Computed values

| compound | symmetry | theory | magnetic moment [μB/formula unit] |
|---|---|---|---|
| Na4TiO4 (sodium orthotitanate) | No. 2 | HSE06 | 0.00 |
| Ni3InGa2 | No. 164 | r2SCAN | 0.00 |